r2SCAN meta-GGA run on I3NaO8 (space group P-4) (remark: without LO-TO splitting) finished: highest phonon wavenumber at q = 0 (without LO–TO splitting) = 828 cm^-1
PET-OMAD-S (machine-learned potential) run on AlAs4GaInY (space group Pm) (remark: without LO-TO splitting) finished: highest phonon wavenumber at q = 0 (without LO–TO splitting) = 343 cm^-1